DFT results

chalcopyrite magnesium silicon phosphide / AM05 / volume of the conventional unit cell 332.4 Å³ / number of formula units Z 4